Calculated properties

With r²SCAN+rVV10, we obtain for CaSn2 in R-3m, no. 166 (temperature: 1050, phases: both) an enthalpy of fusion at 1050 K from ab initio molecular dynamics of 52.2 kJ/mol, a (V_liq − V_cryst)/V_cryst at T = 1050 K from ab initio MD of -2.5 %, a ρ_melt at T = 1050 K from ab initio MD of 4.85 g cm⁻³, an atom-averaged self-diffusivity in the molten state at 1050 K from first-principles molecular dynamics of 1.7 10⁻⁵ cm²/s, an AIMD DOS at EF of the melt at 1050 K of 0.47 per eV and atom and an AIMD crystal volume at 1050 K of 32.48 A^3/atom.
Calculations on the (010) FeAuSb4 surface in P21/c, no. 14 (film 12.8 angstroms in thickness) with PBEsol+DMFT yield a γel of 9.000 mJ/(mol K²).
With r²SCAN, we obtain for VNiB in Cmcm, no. 63 a convex hull distance ΔE_hull of 43 meV per atom, an E_coh per atom of 5.75 eV atom⁻¹, a density of states at the Fermi level of 0.61 per eV per atom, a Sommerfeld constant without mass enhancement of 4.32 mJ/(mol K²) and a density of 7.04 g cm⁻³.
Calculations on Sc3Rh4Bi in R-3m with r²SCAN yield a convex hull distance ΔE_hull of 41 meV per atom, an E_coh per atom of 5.36 eV atom⁻¹, a density of states at the Fermi level of 0.45 per eV per atom, a Sommerfeld constant without mass enhancement of 8.48 mJ/(mol K²), a density of 9.17 g cm⁻³ and a heat of formation with spin-orbit effects included of -0.817 eV atom⁻¹.
With r²SCAN, we obtain for NiSc in Pm-3m, no. 221 a mean coefficient of linear thermal expansion at room temperature of 11.91 10⁻⁶/K, a heat-capacity-weighted average of the mode Grüneisen parameters at room temperature of 1.636, a heat capacity at constant pressure (300 K) of 48.90 J/(mol K) and a S(298.15 K) of 68.16 J/(mol K).
With r²SCAN, we obtain for YScNiIr in F-43m, no. 216 a convex hull distance ΔE_hull of 72 meV per atom, an E_coh per atom of 5.67 eV atom⁻¹, a density of states at the Fermi level of 0.52 per eV per atom, a Sommerfeld constant without mass enhancement of 4.92 mJ/(mol K²), a density of 8.93 g cm⁻³ and a heat of formation with spin-orbit effects included of -0.673 eV atom⁻¹.
With r²SCAN, we obtain for YSc2S3 in P-3m1 a convex hull distance ΔE_hull of 23 meV per atom, an E_coh per atom of 5.65 eV atom⁻¹, a density of states at the Fermi level of 0.49 per eV per atom, a Sommerfeld constant without mass enhancement of 6.96 mJ/(mol K²) and a density of 4.05 g cm⁻³.
Calculations on LaRuP in P4/nmm, no. 129 with PBEsol+DMFT yield a γel of 1.587 mJ/(mol K²).
With r²SCAN, we obtain for Au2TiAl in P4/mmm a convex hull distance ΔE_hull of 63 meV per atom, an E_coh per atom of 4.22 eV atom⁻¹, a density of states at the Fermi level of 0.47 per eV per atom, a Sommerfeld constant without mass enhancement of 4.44 mJ/(mol K²), a density of 11.81 g cm⁻³ and a heat of formation with spin-orbit effects included of -0.470 eV atom⁻¹.
With r²SCAN+rVV10, we obtain for Ca5YSe6 in C2/m, no. 12 a convex hull distance ΔE_hull of 13 meV per atom, an E_coh per atom of 4.91 eV atom⁻¹, a density of states at the Fermi level of 0.21 per eV per atom, a Sommerfeld constant without mass enhancement of 5.8 mJ/(mol K²) and a density of 4.19 g cm⁻³.
With r²SCAN, we obtain for Hf2MoB2 in Immm, no. 71 a convex hull distance ΔE_hull of 72 meV per atom, an E_coh per atom of 6.77 eV atom⁻¹, a density of states at the Fermi level of 0.40 per eV per atom, a Sommerfeld constant without mass enhancement of 4.75 mJ/(mol K²), a density of 11.79 g cm⁻³ and a heat of formation with spin-orbit effects included of -0.623 eV atom⁻¹.
Calculations on gallium orthovanadate (GaVO4) in Cmcm, no. 63 with r²SCAN, harmonic yield an edge wavenumber ratio ν_high/ν_low for the first gap in the r2SCAN lattice vibration spectrum (1 in the absence of a gap) of 1.19, a DFT-r2SCAN zero point energy of 77.7 meV per atom and a vibrational entropy S_vib at 298 K (r2SCAN) of 100.2 J/(mol K).
Calculations on PbTe3 in P4/mmm, no. 123 with r²SCAN+rVV10 yield a convex hull distance ΔE_hull of 63 meV per atom, an E_coh per atom of 2.84 eV atom⁻¹, a density of states at the Fermi level of 0.34 per eV per atom, a Sommerfeld constant without mass enhancement of 3.24 mJ/(mol K²), a density of 7.40 g cm⁻³ and a heat of formation with spin-orbit effects included of -0.144 eV atom⁻¹.
With PET-OMAD-S (machine-learned potential), we obtain for Mg3BN3 in P4/mmm (at 10 GPa) a S(298.15 K) of 94.71 J/(mol K).
Calculations on WMoSeS3 in P3m1, no. 156 with r²SCAN+rVV10 yield a vibrational entropy at 50 K of 9.6 J/(mol K), a vibrational entropy at 100 K of 34.8 J/(mol K), a vibrational entropy at 200 K of 93.0 J/(mol K), a vibrational entropy at 298 K of 141.0 J/(mol K), a vibrational entropy at 600 K of 237.0 J/(mol K) and a vibrational entropy at 1000 K of 312.0 J/(mol K).
Calculations on K4Y3PaTe8 in R-3m, no. 166 with r²SCAN+rVV10 yield a convex hull distance ΔE_hull of 16 meV per atom, an E_coh per atom of 4.25 eV atom⁻¹, a density of states at the Fermi level of 0.34 per eV per atom, a Sommerfeld constant without mass enhancement of 13.0 mJ/(mol K²), a density of 4.93 g cm⁻³ and a heat of formation with spin-orbit effects included of -1.514 eV atom⁻¹.